## gahnite (ZnAl2O4), fluorine substitutional on oxygen, defect formation energy minimized over growth conditions
r²SCAN with HSE06 band edges results
remark: further charges may be stable
ΔEf(q = +1) with the Fermi energy at the VBM: -2.73 eV
ΔEf(q = -1) with the Fermi energy at the VBM: 9.98 eV

## chalcopyrite CdSiAs2, arsenic-on-cadmium antisite defect, defect formation energy minimized over growth conditions
r²SCAN with HSE06 band edges results
ΔEf(q = +1) with the Fermi energy at the VBM: 0.89 eV
ΔEf(q = 0) with the Fermi energy at the VBM: 1.76 eV
ΔEf(q = -1) with the Fermi energy at the VBM: 2.94 eV
ΔEf(q = -2) with the Fermi energy at the VBM: 4.70 eV
ΔEf(q = -3) with the Fermi energy at the VBM: 6.41 eV

## MgCrO4 in Cmcm, Mg vacancy, in equilibrium with the phases into which the crystal would decompose
r²SCAN with HSE06 band edges results
remark: further charges may be stable
ΔEf(q = +2) with the Fermi energy at the VBM: 4.14 eV
ΔEf(q = +1) with the Fermi energy at the VBM: 4.50 eV
ΔEf(q = -1) with the Fermi energy at the VBM: 6.36 eV
ΔEf(q = -2) with the Fermi energy at the VBM: 7.93 eV

## Mg2CdZnS4 in I-42m, aluminum substitutional on zinc, defect formation energy minimized over growth conditions
r²SCAN with HSE06 band edges results
ΔEf(q = +1) with the Fermi energy at the VBM: -2.32 eV
ΔEf(q = 0) with the Fermi energy at the VBM: 1.08 eV
ΔEf(q = -1) with the Fermi energy at the VBM: 5.19 eV

## DyPS4 in I4_1/acd, nitrogen substitutional on sulfur, 32g site at (0.07, 0.0, 0.84), under growth conditions most favorable to the defect
r²SCAN with HSE06 band edges results
ΔEf(q = +2) with the Fermi energy at the VBM: 1.85 eV
ΔEf(q = +1) with the Fermi energy at the VBM: 1.81 eV
ΔEf(q = 0) with the Fermi energy at the VBM: 2.26 eV
ΔEf(q = -1) with the Fermi energy at the VBM: 3.11 eV

## AgAlGe2O6 in C2/c, magnesium substitutional on aluminum, at the chemical potentials of the host's decomposition phases
r²SCAN with HSE06 band edges results
remark: further charges may be stable
ΔEf(q = 0) with the Fermi energy at the VBM: 0.82 eV
ΔEf(q = -1) with the Fermi energy at the VBM: 2.33 eV

## CsK2Sb in Fm-3m, K vacancy, in the growth that favours it most
r²SCAN+rVV10 with HSE06 band edges results
remark: further charges may be stable
ΔEf(q = -1) with the Fermi energy at the VBM: 0.72 eV

## Sr2GeO4 in Fddd, terbium substitutional on strontium, defect formation energy minimized over growth conditions
r²SCAN with HSE06 band edges results
ΔEf(q = +1) with the Fermi energy at the VBM: -2.99 eV
ΔEf(q = -1) with the Fermi energy at the VBM: 6.61 eV

## alpha-Si3N4, oxygen substitutional on nitrogen, 6c site (0.0, 0.69, 0.04), most favorable growth conditions for this defect
r²SCAN with HSE06 band edges results
ΔEf(q = +1) with the Fermi energy at the VBM: -1.38 eV
ΔEf(q = -1) with the Fermi energy at the VBM: 7.04 eV

## Cu2ZnIn2S5 in Cm, lithium substitutional on zinc, defect formation energy minimized over growth conditions
r²SCAN with HSE06 band edges results
ΔEf(q = 0) with the Fermi energy at the VBM: 0.12 eV
ΔEf(q = -1) with the Fermi energy at the VBM: 0.65 eV

## Y2Mo4O15 in P2_1/c, native molybdenum interstitial, defect formation energy minimized over growth conditions
r²SCAN with HSE06 band edges results
ΔEf(q = +6) with the Fermi energy at the VBM: -8.30 eV
ΔEf(q = +5) with the Fermi energy at the VBM: -7.92 eV
ΔEf(q = +4) with the Fermi energy at the VBM: -6.76 eV
ΔEf(q = +3) with the Fermi energy at the VBM: -5.07 eV
ΔEf(q = +2) with the Fermi energy at the VBM: -1.82 eV

## perovskite YGaO3 in Pnma, chromium substitutional on gallium, defect formation energy minimized over growth conditions
r²SCAN with HSE06 band edges results
remark: Its formation energy is below zero at every Fermi level, so either the crystal takes up this defect in bulk, or a competing phase that would limit it isn't listed
ΔEf(q = +3) with the Fermi energy at the VBM: -4.50 eV
ΔEf(q = +2) with the Fermi energy at the VBM: -3.60 eV
ΔEf(q = +1) with the Fermi energy at the VBM: -2.24 eV
ΔEf(q = 0) with the Fermi energy at the VBM: -0.18 eV
ΔEf(q = -1) with the Fermi energy at the VBM: 5.46 eV

## xenotime-type HoAsO4, fluorine substitutional on oxygen, defect formation energy minimized over growth conditions
r²SCAN with HSE06 band edges results
ΔEf(q = +1) with the Fermi energy at the VBM: -1.80 eV
ΔEf(q = 0) with the Fermi energy at the VBM: 1.95 eV
ΔEf(q = -1) with the Fermi energy at the VBM: 5.40 eV

## Pr2MoB2O9 in P-1, Be on B's site, site 2i at 0.24 0.75 0.84, in the growth that favours it most
r²SCAN with HSE06 band edges results
ΔEf(q = +1) with the Fermi energy at the VBM: 1.12 eV
ΔEf(q = 0) with the Fermi energy at the VBM: 2.38 eV
ΔEf(q = -1) with the Fermi energy at the VBM: 3.63 eV

## β-NaFeO2-type MgSiN2, magnesium vacancy, defect formation energy minimized over growth conditions
r²SCAN with HSE06 band edges results
remark: further charges may be stable
ΔEf(q = -1) with the Fermi energy at the VBM: 6.01 eV
ΔEf(q = -2) with the Fermi energy at the VBM: 8.09 eV

## 4H-SiC in P6_3mc, interstitial cobalt atom, defect formation energy minimized over growth conditions
r²SCAN with HSE06 band edges results
ΔEf(q = +3) with the Fermi energy at the VBM: 3.12 eV
ΔEf(q = +2) with the Fermi energy at the VBM: 3.13 eV
ΔEf(q = +1) with the Fermi energy at the VBM: 3.74 eV
ΔEf(q = 0) with the Fermi energy at the VBM: 5.15 eV
ΔEf(q = -1) with the Fermi energy at the VBM: 7.00 eV